DFT results

r²SCAN predicts that CaOBr2 (space group Cm) has a hole effective mass along the b axis of 0.80 m₀, a m$_h$* at 13° from [101] of 1.2 m₀ and a m$_h$* at 14° from [10−1] of 12 m₀.
r2SCAN+rVV10 gives C$_{18}$H$_{22}$N$_8$O$_2$S$_2$ (space group P-1) a m$_h$* at 14° from [1−11] of 1.6 m₀, a m$_h$* at 22° from [1−1−1] of 4.6 m₀ and a m$_h$* at 16° from [110] of 34 m₀.
r2SCAN+rVV10 gives C$_9$H$_3$BCl$_4$F$_2$N$_2$ (space group P-1) a m$_h$* at 21° from [1−10] of 1.6 m₀, a m$_h$* at 27° from [01−1] of 6.2 m₀ and a m$_h$* at 5° from [101] of 11 m₀.
r2SCAN+rVV10 predicts that FrAsCl6 (space group C2/c) has a m$_h$* at 14° from [101] of 1.9 m₀, a m$_h$* at 15° from [10−1] of 4.4 m₀ and a hole effective mass along the b axis of 9.9 m₀.
r2SCAN+rVV10 gives C$_{16}$H$_{12}$NiO$_{12}$ (space group P-1) a valence-band hole effective mass at an angle of 4° to the reciprocal axis a* of 40 m₀.
r2SCAN+rVV10 gives Ba$_2$VS$_4$ (space group P2$_1$/m) a m$_h$* at 17° from [10−1] of 6.0 m₀, a hole effective mass along the b axis of 7.3 m₀ and a [101] hole mass of 13 m₀.
r²SCAN gives NaBi(CO$_3$)$_2$ (space group Pmc2$_1$) a m$_h$* (∥ a) of 2.1 m₀, a hole effective mass along the b axis of 5.7 m₀ and a c-axis hole effective mass of 21 m₀.
r²SCAN gives LiAl(SO$_4$)$_2$ (space group C2/m) a hole effective mass along the b axis of 1.4 m₀, a m$_h$* at 19° from [101] of 1.9 m₀ and a m$_h$* at 10° from [10−1] of 6.0 m₀.